DFT results

With DFT (r2SCAN), we obtain for Ti2ReHg (space group No. 123) an unscreened Drude plasma energy of 3.95 eV, an unscreened plasma energy (minimum over polarisation directions) of 3.86 eV, a lowest volume plasmon energy E_p of 13.79 eV, an opaque-surface solar absorptance α_sol of 47 %, a visible transmittance T_vis at a film thickness of 10 nm of 21 % and an energy width ΔE of the hyperbolic window of 0.00 eV. With DFT (r2SCAN), we obtain for Pd2AgTe (space group No. 225) an enthalpy of formation of -0.17 eV/atom.